At the r2SCAN level, AlZnZr2 in I4/mmm, no. 139 shows a hyperbolic bandwidth of 0.00 eV and a ⟨ε2^inter⟩ (800–2500 nm) of 34.

According to SCAN+rVV10, CdCl6RhTl in P312, no. 149 (-1% equibiaxial strain in (10-10)) has a strain energy of 0.840 meV atom⁻¹ and a mean in-plane stress (negative in compression) of -0.347 GPa.

According to r2SCAN+rVV10, a film of orthorhombic Sr2Sn (001) on cubic Si (100) has an ideal work of separation (W_sep) of 1.58 J m⁻², a closest atomic contact across the interface of 2.70 Å and a dipole-induced potential shift at the interface of -1.98 eV.

According to r2SCAN+rVV10, a film of orthorhombic PtSi (011) on cubic InP (110) (remark: this method failed a lab check: work of separation) has an ideal work of separation (W_sep) of 1.52 J m⁻².